Within r2SCAN+U+rVV10, MnLi2Br4 in Cmmm is found to have a unit-cell volume (14 atoms) of 324.8 Å³. NiSr2 in P-1 was studied in PBEsol, where its unit-cell volume (Z = 2) equals 207.2 Å³ and its volume per atom equals 34.53 Å³. Within rigid-ion Morse (force field), SnMgO3 in R3m is found to have a unit-cell volume (hexagonal axes) of 198.3 Å³ and a number of formula units Z of 3. Within r²SCAN, CoMoB in Pnma is found to have a unit-cell volume (Z = 4) of 120.7 Å³ and a volume per atom of 10.06 Å³. Within GAM, Bi4Sc5Se in Immm is found to have a unit-cell volume (20 atoms) of 537.2 Å³. α-NiS in P63/mmc was studied in PBEsol, where its unit-cell volume (4 atoms) equals 51.08 Å³. AlRu2Si in P4/mmm was studied in r²SCAN, where its unit-cell volume (4 atoms) equals 50.85 Å³ and its volume per atom equals 12.71 Å³. Within r2SCAN+rVV10, MoAgRbS4 in I-4 is found to have a unit-cell volume (Z = 2) of 364.8 Å³ and a volume per atom of 26.06 Å³. Within r2SCAN+rVV10, (C3H10N)(BF4) in P21/m is found to have a unit-cell volume of 313.9 Å³, a number of formula units Z of 2 and a volume per atom of 8.260 Å³. Within MACE-MPA-0 (machine-learned potential), AgNbO3 in P4/mbm is found to have a unit-cell volume of 127.3 Å³, a number of atoms in the cell of 10 and a volume per atom of 12.73 Å³. SnO in Pmn21 was studied in r2SCAN+rVV10, where its unit-cell volume (Z = 2) equals 76.08 Å³ and its volume per atom equals 19.02 Å³. Within PBEsol, Ga2InP3 in P3m1 is found to have a unit-cell volume (6 atoms) of 131.1 Å³ and a volume per atom of 21.84 Å³. Within vdW-DF2, Zn2LiNaCs2Se4 in C222 is found to have a unit-cell volume of 596.9 Å³ and a number of formula units Z of 2. TiSiC2 in P3m1 was studied in MACE-MPA-0 (machine-learned potential), where its unit-cell volume equals 142.8 Å³ and its number of formula units Z equals 3. Nb3Ir2PdZnIn2 in Amm2 was studied in PBEsol, where its unit-cell volume equals 294.7 Å³ and its number of atoms in the cell equals 18. Within rVV10, Ti4AsPS4 in P2/m is found to have a unit-cell volume of 186.3 Å³ and a number of formula units Z of 1. Within PBE, Hg2AsCl in P3m1 (remark: doubtful) is found to have a unit-cell volume of 129.8 Å³, a number of formula units Z of 1 and a volume per atom of 32.44 Å³. Within HSE06, CsAu3S2 in P-3m1 is found to have a unit-cell volume of 196.9 Å³ and a number of atoms in the cell of 6. Within r²SCAN, KCa2Fe4As4F2 in I4/mmm is found to have a unit-cell volume of 477.9 Å³ and a number of formula units Z of 2. Within r²SCAN, Th3P2Te in P63/mmc is found to have a unit-cell volume (12 atoms) of 328.8 Å³. Within PBE, SnGeSi6 in Amm2 is found to have a unit-cell volume of 360.8 Å³ and a number of formula units Z of 2. Within r²SCAN, K3SeO4F in P-43m is found to have a unit-cell volume (Z = 1) of 168.3 Å³. Within PBE, Mg2Tb in P6/mmm is found to have a unit-cell volume (Z = 1) of 78.48 Å³ and a volume per atom of 26.16 Å³. Ga2AgAu2 in P-3m1 was studied in r²SCAN, where its unit-cell volume (Z = 1) equals 93.45 Å³.